First-principles data

r2SCAN+rVV10 with HSE06 band edges gives the antifluorite Na2O(111)/cubic SrTe(100) heterointerface a VBO (Na2O − SrTe) of -1.47 eV and a CBO (Na2O − SrTe) of -0.07 eV.

r2SCAN+rVV10 with HSE06 band edges gives the rhombohedral AlF3(01-12)/trigonal BaMg2Bi2(10-11) heterointerface, fit 3 a VBO (AlF3 − BaMg2Bi2) of -9.72 eV and a CBO (AlF3 − BaMg2Bi2) of 0.459 eV.

r2SCAN+rVV10 with HSE06 band edges gives the tetragonal Ga2AsP(112) [zincblende (110)]/half-Heusler TmNiSb(110) heterointerface (remark: 4f levels left out) a VBO (Ga2AsP − TmNiSb) of -0.436 eV and a CBO (Ga2AsP − TmNiSb) of 0.941 eV.

r2SCAN+rVV10 with HSE06 band edges gives the tetragonal ThOSe(001)/hexagonal WSe2(0001) heterointerface a VBO (ThOSe − WSe2) of -1.09 eV and a CBO (ThOSe − WSe2) of -1.20 eV.